Calculated properties

Y3Al3Cr2O12 [No. 230] (evaluated at temperature T = 600 K) was studied in r²SCAN+U, where its κL (isotopically pure) equals 5.2 W m⁻¹ K⁻¹, its isochoric heat capacity per unit volume equals 3.36 MJ/(m³ K), its heat-capacity-weighted anharmonic phonon linewidth as a percentage of frequency equals 2.5 and its third-order anharmonic force in classically sampled thermal configurations as a percent of the harmonic force equals 19.

Mg4P6N12Se [No. 217] (evaluated at temperature T = 300 K) was studied in r²SCAN, where its κL (isotopically pure) equals 32 W m⁻¹ K⁻¹, its isochoric heat capacity per unit volume equals 1.94 MJ/(m³ K), its heat-capacity-weighted anharmonic phonon linewidth as a percentage of frequency equals 0.57 and its third-order anharmonic force in classically sampled thermal configurations as a percent of the harmonic force equals 12.